DFT results

* Fm-3m KBr(100) on Fm-3m PbTe(100), fit 2: r²SCAN+rVV10 work of separation 0.240 J/m², shortest distance across 3.33 Å, interface dipole -0.418 eV
* film of F-43m GaAs(110) on I4/mmm Bi2O2Te(103): r²SCAN+rVV10 work of separation 0.651 J/m², shortest distance across 1.93 Å, interface dipole 0.440 eV
* film of R-3m Sb2Te3(0001) on F-43m InAs(111)A: r²SCAN+rVV10 work of separation 0.401 J/m², shortest distance across 3.15 Å
* Cmcm YGe3(001) on Fm-3m MgO(100): r²SCAN+rVV10 (remark: this method failed a lab check: work of separation) work of separation 0.731 J/m²